DFT results

| compound | symmetry | system | experiment | functional | bulk elastic modulus [GPa] |
|---|---|---|---|---|---|
| LaYPd<sub>5</sub>Ge<sub>2</sub> | P4/mmm | - | - | DFT (r2SCAN) | 119 |
| Rb<sub>2</sub>Se<sub>5</sub> | P2<sub>1</sub>2<sub>1</sub>2<sub>1</sub> | - | - | r²SCAN+rVV10 | 16 |
| Ag4NiF7 | P-1 | - | - | r²SCAN+U | 58 |
| Ag2Cu9AuO6 | P-3m1 | - | - | r²SCAN+U | 100 |
| Sc<sub>8</sub>RuZn<sub>2</sub> | C2/m | - | - | DFT (r2SCAN) | 74 |
| Ta | P-42<sub>1</sub>m | - | Ta (Im-3m): bulk modulus = 196 GPa (298 K) | DFT (r2SCAN) | 205 |
| LiMoP<sub>2</sub>O<sub>7</sub> | P2<sub>1</sub> | - | - | r²SCAN+U | 67 |
| Ba2BiAlS5 | Cmc21 | - | - | r²SCAN+rVV10 | 47 |
| CrB-type NbB | - | - | - | DFT (r2SCAN) | 273 |
| WNiP<sub>2</sub> | P6<sub>3</sub>/mmc | - | - | DFT (r2SCAN) | 205 |
| SrZn<sub>3</sub>In | I4mm | - | - | DFT (r2SCAN) | 52 |
| SnP2O7 | R-3 | - | - | DFT (r2SCAN) | 62 |
| CaPdIn<sub>2</sub> | Cmcm | - | - | DFT (r2SCAN) | 67 |
| SrMgAu<sub>4</sub>Al<sub>2</sub> | R-3m | - | - | DFT (r2SCAN) | 78 |
| LiSrRhF6 | P312 | - | - | DFT (r2SCAN) | 62 |
| Sr<sub>3</sub>Pd<sub>3</sub>Bi<sub>4</sub> | I-43d | - | - | r²SCAN+rVV10 | 56 |
| SrNiGa<sub>6</sub> | P4/mmm | cell parameters taken from CaNiGa<sub>6</sub> | - | hybrid DFT (HSE06) | 84 |
| HfIrCoIn | F-43m | - | - | SevenNet-l3i5 (machine-learned potential) | 178 |
| Ba<sub>2</sub>In<sub>7</sub>Sn | P-4m2 | - | - | DFT (r2SCAN) | 40 |
| Sr<sub>3</sub>Ni<sub>2</sub>O<sub>6</sub> | I4/mmm | - | - | DFT (r2SCAN) | 124 |
| Zr<sub>3</sub>GeO<sub>8</sub> | I-42m | - | - | DFT (r2SCAN) | 219 |
| CuZnCr<sub>4</sub>S<sub>8</sub> | F-43m | - | - | DFT (r2SCAN) | 96 |
| La<sub>4</sub>CoPdSn<sub>8</sub> | Cm | - | - | PET-OMat-S (machine-learned potential) | 61 |
| Sr<sub>2</sub>Ti<sub>6</sub>O<sub>13</sub> | C2/m | - | - | r²SCAN+U | 134 |